Ba₃SrBi₂O₉ (P3̄m1, no. 164), electron carriers | r²SCAN + spin-orbit coupling (remark: The undoped crystal's own electrons and holes change the coefficient by 10 μV/K or more up to 10¹⁹ per cm³ at 900 K, and the second set's often at heavier doping and lower temperature too. Those values hang on the gap, and on giving electrons and holes the same relaxation time. r2SCAN usually makes a gap too narrow) | thermopower at 300 K for a doping level of 1e+18 cm⁻³: -320 uV/K | thermopower at 300 K for a doping level of 1e+19 cm⁻³: -141 uV/K | thermopower at 300 K for a doping level of 1e+20 cm⁻³: -40 uV/K
Ta2Rh2GaSb (I-42d), holes | HSE06 + spin-orbit coupling | thermopower at 300 K for a doping level of 1e+18 cm⁻³: 506 uV/K | thermopower at 300 K for a doping level of 1e+19 cm⁻³: 311 uV/K | thermopower at 300 K for a doping level of 1e+20 cm⁻³: 148 uV/K | thermopower at 300 K for a doping level of 1e+21 cm⁻³: 88 uV/K
Zr₂RuPtSb₂ (I4̄2d, no. 122), p-type carriers | HSE06 + spin-orbit coupling | thermopower at 300 K for a doping level of 1e+18 cm⁻³: 508 uV/K | thermopower at 300 K for a doping level of 1e+19 cm⁻³: 313 uV/K | thermopower at 300 K for a doping level of 1e+20 cm⁻³: 147 uV/K | thermopower at 300 K for a doping level of 1e+21 cm⁻³: 87 uV/K
K₃Ag₃As₂ (R3̄m, no. 166), electron carriers | r²SCAN + spin-orbit coupling | thermopower at 300 K for a doping level of 1e+18 cm⁻³: -383 uV/K | thermopower at 300 K for a doping level of 1e+19 cm⁻³: -195 uV/K | thermopower at 300 K for a doping level of 1e+20 cm⁻³: -76 uV/K | thermopower at 300 K for a doping level of 1e+21 cm⁻³: -39 uV/K
SrGa₂As₂ (P2/m, no. 10), p-type carriers | r²SCAN + spin-orbit coupling (remark: The undoped crystal's own electrons and holes change the coefficient by 10 μV/K or more up to 10¹⁹ per cm³ at 900 K, and the second set's often at heavier doping and lower temperature too. Those values hang on the gap, and on giving electrons and holes the same relaxation time. r2SCAN usually makes a gap too narrow. HSE06 gives these bands a gap of 0.83 eV) | thermopower at 300 K for a doping level of 1e+18 cm⁻³: 408 uV/K | thermopower at 300 K for a doping level of 1e+19 cm⁻³: 220 uV/K | thermopower at 300 K for a doping level of 1e+20 cm⁻³: 76 uV/K
Ir4Si5 (P21/m), electrons | r²SCAN + spin-orbit coupling (remark: The undoped crystal's own electrons and holes change the coefficient by 10 μV/K or more up to 10²¹ per cm³ at 300 K, up to 10²¹ at 600 K and up to 10²¹ at 900 K, and the second set's often at heavier doping and lower temperature too. Those values hang on the overlap, and on giving electrons and holes the same relaxation time. HSE06 gives these bands no gap) | thermopower at 300 K for a doping level of 1e+18 cm⁻³: -1 uV/K | thermopower at 300 K for a doping level of 1e+19 cm⁻³: -1 uV/K | thermopower at 300 K for a doping level of 1e+20 cm⁻³: -1 uV/K | thermopower at 300 K for a doping level of 1e+21 cm⁻³: 0 uV/K
ordered In₀.₅Ga₀.₅F₂ (C2/c, no. 15), p-type carriers | HSE06 + spin-orbit coupling | thermopower at 300 K for a doping level of 1e+18 cm⁻³: 550 uV/K | thermopower at 300 K for a doping level of 1e+19 cm⁻³: 353 uV/K | thermopower at 300 K for a doping level of 1e+20 cm⁻³: 169 uV/K | thermopower at 300 K for a doping level of 1e+21 cm⁻³: 33 uV/K
TaCoGe (Pnma, no. 62), electron carriers | r²SCAN + spin-orbit coupling (remark: The undoped crystal's own electrons and holes change the coefficient by 10 μV/K or more up to 10²¹ per cm³ at 300 K, up to 10²¹ at 600 K and up to 10²¹ at 900 K, and the second set's often at heavier doping and lower temperature too. Those values, of which some even have their sign reversed, hang on the overlap, and on giving electrons and holes the same relaxation time. HSE06 gives these bands no gap) | thermopower at 300 K for a doping level of 1e+18 cm⁻³: 5 uV/K | thermopower at 300 K for a doping level of 1e+19 cm⁻³: 5 uV/K | thermopower at 300 K for a doping level of 1e+20 cm⁻³: 1 uV/K | thermopower at 300 K for a doping level of 1e+21 cm⁻³: -31 uV/K